triclinic CrNaB2O5 (space group P-1, triclinic)
functional: r2SCAN+U
volume of the unit cell (18 atoms): 183.2 Å³
volume per atom: 10.18 Å³

tetragonal In2AuPd2 (space group P4/mbm, tetragonal)
functional: r2SCAN meta-GGA
volume of the unit cell (Z = 2): 182.8 Å³
volume per atom: 18.28 Å³

orthorhombic ZrLiNO (space group Pmmn, orthorhombic)
functional: SevenNet-l3i5 (machine-learned potential)
volume of the unit cell: 89.80 Å³
number of atoms in the cell: 8

rhombohedral Rh7Ba3B2 (space group R-3m, rhombohedral)
functional: r2SCAN meta-GGA
volume of the unit cell (hexagonal axes): 628.9 Å³
number of atoms in the cell: 36

W
functional: DFT (PBE)
volume of the unit cell: 32.31 Å³
number of atoms in the cell: 2

orthorhombic PtIr2Cr3Zr6 (space group Cmmm, orthorhombic)
functional: SevenNet-0 (machine-learned potential)
volume of the unit cell (Z = 2): 419.8 Å³
volume per atom: 17.49 Å³

hexagonal Al6TiSc (space group P-6m2, hexagonal)
functional: r2SCAN meta-GGA
volume of the unit cell (Z = 1): 130.6 Å³

Er2RhAl4Ge2 (space group I4/mmm)
functional: r2SCAN meta-GGA
volume of the unit cell (Z = 2): 336.6 Å³
volume per atom: 18.70 Å³

orthorhombic Al2CrMoB2 (space group Amm2, orthorhombic)
functional: r2SCAN meta-GGA
volume of the unit cell (12 atoms): 130.7 Å³
volume per atom: 10.89 Å³

1T-ZrS2 (space group P-3m1)
functional: r2SCAN+D4
volume of the unit cell: 69.60 Å³
number of atoms in the cell: 3

orthorhombic MgSb2 (space group Amm2, orthorhombic)
functional: DFT-LDA
volume of the unit cell (Z = 4): 306.4 Å³

trigonal Hf3SSe2Te3 (space group P3m1, trigonal)
functional: r2SCAN+rVV10
volume of the unit cell (Z = 1): 246.8 Å³

tetragonal Al3Cu2Pd (space group P4/mmm, tetragonal)
functional: r2SCAN meta-GGA
volume of the unit cell (Z = 1): 80.15 Å³

Cs2KTlCl6 (space group Fm-3m)
functional: DFT (PBEsol)
volume of the unit cell: 1327 Å³
number of atoms in the cell: 40

rhombohedral Al4BSb5 (space group R3m, rhombohedral)
functional: DFT-LDA
volume of the unit cell (hexagonal axes): 786.8 Å³
number of atoms in the cell: 30
volume per atom: 26.23 Å³

orthorhombic RuScP (space group Pnma, orthorhombic)
functional: r2SCAN+rVV10
volume of the unit cell (Z = 4): 179.3 Å³
volume per atom: 14.94 Å³